{"compound": "C16H12FNO3", "space_group": "P-1", "method": "r²SCAN+rVV10", "conduction-band density-of-states effective mass [m_0]": 6.5, "effective density of states at the conduction band edge at 300 K [cm^-3]": 4.2e+20, "energy separation to the next conduction band [eV]": 0.12, "m_h* [m_0]": 17, "hole density-of-states effective mass [m_0]": 9.5, "valence band effective density of states N_v at 300 K [cm^-3]": 7.3e+20}
{"compound": "C4Cl2O4Os", "space_group": "P42/mnm", "method": "r²SCAN+rVV10", "conduction-band density-of-states effective mass [m_0]": 12, "effective density of states at the conduction band edge at 300 K [cm^-3]": 1e+21, "energy separation to the next conduction band [eV]": 0.00, "m_h* [m_0]": 4.1, "hole density-of-states effective mass [m_0]": 8.9, "valence band effective density of states N_v at 300 K [cm^-3]": 6.7e+20}
{"compound": "Be2F8MoRb", "space_group": "R-3", "method": "r²SCAN+U", "conduction-band density-of-states effective mass [m_0]": 27, "effective density of states at the conduction band edge at 300 K [cm^-3]": 3.5e+21, "energy separation to the next conduction band of the same spin [eV]": 0.00, "exchange splitting between the conduction band minima of the two spin channels [eV]": 0.15, "m_h* [m_0]": 49, "hole density-of-states effective mass [m_0]": 13}
{"compound": "Fe4GaO12Y3", "space_group": "I-42d", "method": "r²SCAN+U", "conduction-band density-of-states effective mass [m_0]": 1.1, "effective density of states at the conduction band edge at 300 K [cm^-3]": 2.7e+19, "energy separation to the next conduction band of the same spin [eV]": 0.29, "exchange splitting between the conduction band minima of the two spin channels [eV]": 0.25, "m_h* [m_0]": 4.1, "hole density-of-states effective mass [m_0]": 3.4}
{"compound": "AgF6IrRb", "space_group": "C2", "method": "r2SCAN", "conduction-band density-of-states effective mass [m_0]": 22, "effective density of states at the conduction band edge at 300 K [cm^-3]": 2.5e+21, "energy separation to the next conduction band of the same spin [eV]": 2.61, "exchange splitting between the conduction band minima of the two spin channels [eV]": 2.57, "m_h* [m_0]": 32, "hole density-of-states effective mass [m_0]": 19}
{"compound": "Li5O4Sb", "space_group": "P21/m", "method": "r2SCAN", "conduction-band density-of-states effective mass [m_0]": 1.2, "effective density of states at the conduction band edge at 300 K [cm^-3]": 3.3e+19, "energy separation to the next conduction band [eV]": 0.60, "m_h* [m_0]": 2.3, "hole density-of-states effective mass [m_0]": 3.7, "valence band effective density of states N_v at 300 K [cm^-3]": 1.8e+20}
{"compound": "BF4Hg", "space_group": "C2/m", "method": "r²SCAN+rVV10", "conduction-band density-of-states effective mass [m_0]": 0.94, "effective density of states at the conduction band edge at 300 K [cm^-3]": 2.3e+19, "energy separation to the next conduction band [eV]": 4.40, "m_h* [m_0]": 6.8, "hole density-of-states effective mass [m_0]": 15, "valence band effective density of states N_v at 300 K [cm^-3]": 1.5e+21}
{"compound": "HgI4Zr2", "space_group": "C2/m", "method": "r²SCAN+rVV10", "conduction-band density-of-states effective mass [m_0]": 1.9, "effective density of states at the conduction band edge at 300 K [cm^-3]": 6.4e+19, "energy separation to the next conduction band [eV]": 0.87, "m_h* [m_0]": 0.93, "hole density-of-states effective mass [m_0]": 1.4, "valence band effective density of states N_v at 300 K [cm^-3]": 4.2e+19}
{"compound": "CaGeO5Sn", "space_group": "C2/c", "method": "r2SCAN", "conduction-band density-of-states effective mass [m_0]": 0.36, "effective density of states at the conduction band edge at 300 K [cm^-3]": 5.4e+18, "energy separation to the next conduction band [eV]": 2.66, "m_h* [m_0]": 3.7, "hole density-of-states effective mass [m_0]": 8.5, "valence band effective density of states N_v at 300 K [cm^-3]": 6.2e+20}
{"compound": "SrLa3Ti4O12", "space_group": "P1", "method": "r²SCAN+U", "conduction-band density-of-states effective mass [m_0]": 2.3, "effective density of states at the conduction band edge at 300 K [cm^-3]": 8.6e+19, "energy separation to the next conduction band of the same spin [eV]": 0.05, "m_h* [m_0]": 6.5, "hole density-of-states effective mass [m_0]": 11, "valence band effective density of states N_v at 300 K [cm^-3]": 8.7e+20}
{"compound": "CsK2O2Pt", "space_group": "Pnnm", "method": "r²SCAN+rVV10", "conduction-band density-of-states effective mass [m_0]": 6.2, "effective density of states at the conduction band edge at 300 K [cm^-3]": 3.9e+20, "energy separation to the next conduction band of the same spin [eV]": 0.00, "exchange splitting between the conduction band minima of the two spin channels [eV]": 1.19, "m_h* [m_0]": 10, "hole density-of-states effective mass [m_0]": 10}
{"compound": "CeI6In2Rb", "space_group": "R3", "method": "r²SCAN+U", "conduction-band density-of-states effective mass [m_0]": 29, "effective density of states at the conduction band edge at 300 K [cm^-3]": 3.9e+21, "energy separation to the next conduction band of the same spin [eV]": 0.00, "exchange splitting between the conduction band minima of the two spin channels [eV]": 0.89, "m_h* [m_0]": 0.86, "hole density-of-states effective mass [m_0]": 0.76}
{"compound": "BiNaO8SW", "space_group": "I-4", "method": "r2SCAN", "conduction-band density-of-states effective mass [m_0]": 8.0, "effective density of states at the conduction band edge at 300 K [cm^-3]": 5.7e+20, "energy separation to the next conduction band [eV]": 0.32, "m_h* [m_0]": 1.6, "hole density-of-states effective mass [m_0]": 4.0, "valence band effective density of states N_v at 300 K [cm^-3]": 2e+20}
{"compound": "LaMoO4F", "space_group": "C2/m", "method": "r2SCAN", "conduction-band density-of-states effective mass [m_0]": 1.6, "effective density of states at the conduction band edge at 300 K [cm^-3]": 5.1e+19, "energy separation to the next conduction band [eV]": 0.25, "m_h* [m_0]": 23, "hole density-of-states effective mass [m_0]": 16, "valence band effective density of states N_v at 300 K [cm^-3]": 1.6e+21}
{"compound": "O6SiTeZn", "space_group": "P-31c", "method": "r2SCAN", "conduction-band density-of-states effective mass [m_0]": 0.37, "effective density of states at the conduction band edge at 300 K [cm^-3]": 5.6e+18, "energy separation to the next conduction band [eV]": 1.05, "m_h* [m_0]": 4.6, "hole density-of-states effective mass [m_0]": 15, "valence band effective density of states N_v at 300 K [cm^-3]": 1.4e+21}
{"compound": "Cs4F2Se", "space_group": "Cmcm", "method": "r²SCAN+rVV10", "conduction-band density-of-states effective mass [m_0]": 0.42, "effective density of states at the conduction band edge at 300 K [cm^-3]": 6.9e+18, "energy separation to the next conduction band [eV]": 0.48, "m_h* [m_0]": 3.6, "hole density-of-states effective mass [m_0]": 7.4, "valence band effective density of states N_v at 300 K [cm^-3]": 5e+20}